Calculated properties

tetragonal VGe$_2$ (vanadium germanide) [I4/mcm] was studied in r2SCAN meta-GGA, where its σ$_{abs}$/V for a small spherical nanoparticle in water at λ = 400–700 nm equals 9.2 μm²/μm³ and its σ$_{abs}$/V for a small spherical nanoparticle in water at λ = 700–1350 nm equals 4.4 μm²/μm³.

W2C [P-31m] was studied in r2SCAN meta-GGA, where its σ$_{abs}$/V for a small spherical nanoparticle in water at λ = 400–700 nm equals 12 μm²/μm³ and its σ$_{abs}$/V for a small spherical nanoparticle in water at λ = 700–1350 nm equals 5.1 μm²/μm³.

orthorhombic Y-Co-Ir-Al compound Y$_2$CoIrAl$_4$ [Amm2] was studied in r2SCAN meta-GGA, where its σ$_{abs}$/V for a small spherical nanoparticle in water at λ = 400–700 nm equals 17 μm²/μm³ and its σ$_{abs}$/V for a small spherical nanoparticle in water at λ = 700–1350 nm equals 6.1 μm²/μm³.

monoclinic Zr-Pd-Al compound ZrPd$_8$Al$_2$ [C2/m] was studied in r2SCAN meta-GGA, where its σ$_{abs}$/V for a small spherical nanoparticle in water at λ = 400–700 nm equals 14 μm²/μm³ and its σ$_{abs}$/V for a small spherical nanoparticle in water at λ = 700–1350 nm equals 5.6 μm²/μm³.

Within r²SCAN+U, brownmillerite-type AlMnCa$_2$O$_5$ is found to have a σ$_{abs}$/V for a small spherical nanoparticle in water at λ = 400–700 nm of 7.1 μm²/μm³ and a σ$_{abs}$/V for a small spherical nanoparticle in water at λ = 700–1350 nm of 3.9 μm²/μm³.

Within r2SCAN meta-GGA, orthorhombic Sr-Ga compound Sr$_5$Ga$_2$ [Ibam] is found to have a σ$_{abs}$/V for a small spherical nanoparticle in water at λ = 400–700 nm of 26 μm²/μm³ and a σ$_{abs}$/V for a small spherical nanoparticle in water at λ = 700–1350 nm of 5.1 μm²/μm³.

tetragonal Ta-Co-Cu compound TaCo$_2$Cu [P4/mmm] was studied in r2SCAN meta-GGA, where its σ$_{abs}$/V for a small spherical nanoparticle in water at λ = 400–700 nm equals 7.7 μm²/μm³ and its σ$_{abs}$/V for a small spherical nanoparticle in water at λ = 700–1350 nm equals 2.3 μm²/μm³.

Within r2SCAN meta-GGA, Ni5CuB2 [Immm, #71] is found to have a σ$_{abs}$/V for a small spherical nanoparticle in water at λ = 400–700 nm of 18 μm²/μm³ and a σ$_{abs}$/V for a small spherical nanoparticle in water at λ = 700–1350 nm of 5.2 μm²/μm³.

orthorhombic Mg-Au-Al compound MgAuAl$_2$ [Cmcm] was studied in r2SCAN meta-GGA, where its σ$_{abs}$/V for a small spherical nanoparticle in water at λ = 400–700 nm equals 10 μm²/μm³ and its σ$_{abs}$/V for a small spherical nanoparticle in water at λ = 700–1350 nm equals 5.1 μm²/μm³.

Within r2SCAN meta-GGA, La6CoRh [R-3] is found to have a σ$_{abs}$/V for a small spherical nanoparticle in water at λ = 400–700 nm of 18 μm²/μm³ and a σ$_{abs}$/V for a small spherical nanoparticle in water at λ = 700–1350 nm of 4.7 μm²/μm³.

Within r2SCAN meta-GGA, monoclinic Ca-Ir-Ga-Al compound CaIrGaAl [C2/m] is found to have a σ$_{abs}$/V for a small spherical nanoparticle in water at λ = 400–700 nm of 23 μm²/μm³ and a σ$_{abs}$/V for a small spherical nanoparticle in water at λ = 700–1350 nm of 6.0 μm²/μm³.

Within r²SCAN+rVV10, rhombohedral In-Bi compound In$_4$Bi$_3$ [R$\bar{3}$] is found to have a σ$_{abs}$/V for a small spherical nanoparticle in water at λ = 400–700 nm of 8.9 μm²/μm³ and a σ$_{abs}$/V for a small spherical nanoparticle in water at λ = 700–1350 nm of 2.5 μm²/μm³.